DFT results

formula, space group, method, result
Na2LiI3Br2, C2/m, r2SCAN+rVV10, volume of the unit cell 494.7 Å³; number of atoms in the cell 16
CuSrGe3, "I4mm, tetragonal", GGA-PBEsol, volume of the conventional unit cell (Z = 2) 194.9 Å³
AlHgS2, "Amm2, orthorhombic", r2SCAN+rVV10, conventional cell volume 381.8 Å³; number of formula units Z 4; volume per atom 23.86 Å³
Ti3MnBiGd3O14, "R-3m, rhombohedral", r²SCAN, "conventional cell volume (hexagonal axes, 66 atoms) 788.0 Å³"